Computed values

| crystal | space group | functional | C44 [GPa] | C55 [GPa] | C66 [GPa] |
|---|---|---|---|---|---|
| KNiO4P | Pna21 | r²SCAN+U | 41.8 | 25.2 | 31.9 |